DFT results

MnZn3O4 (P-43m)
functional: RPA@r²SCAN
alloy formation enthalpy from the F-43m parent compounds ZnO and MnO: 15.68 meV/atom